Computed values

r²SCAN predicts that CoNi<sub>8</sub>Sc<sub>3</sub> (space group R3m) has a modulus of rigidity (G) of 76.2 GPa, a Young's modulus (Y) of 197 GPa, a Poisson's coefficient ν of 0.30, a mass density of 7.14 g/cm³, a bulk modulus of elasticity of 161 GPa and a universal anisotropy of 0.26.
r²SCAN predicts that Ge<sub>2</sub>ScTi<sub>2</sub>Y (space group P4mm) has a bulk modulus of 96 GPa.
r²SCAN predicts that BiSbTi<sub>2</sub> (space group Pbcm) has a DOS(E<sub>F</sub>) (with SOC) of 0.66 per eV per atom.
r²SCAN+rVV10 gives RbPu2Cl7 (space group Cmmm) an absolute value of the spin moment μ<sub>S</sub> at the Pu site (SOC included) of 4.52 μ_B.
r²SCAN+rVV10 gives BFeSr (space group P4/nmm) a real part of the dielectric function at 633 nm of 2.5 and an imaginary relative permittivity (2nk) at 633 nm of 8.9.
HSE06 gives LaCoPtAs2 (space group I-4m2) a magnetization M of 0.37 μB/atom.
r²SCAN predicts that Al<sub>9</sub>Sr<sub>3</sub>Zn<sub>2</sub> (space group Immm) has a real part of the dielectric function at 633 nm of -4.9 and an imaginary relative permittivity (2nk) at 633 nm of 29.
r²SCAN predicts that GeIrSe (space group P21/c) has a d<sub>NN</sub>(Ge–Ir) of 2.40 Å and a d<sub>NN</sub>(Ir–Se) of 2.54 Å.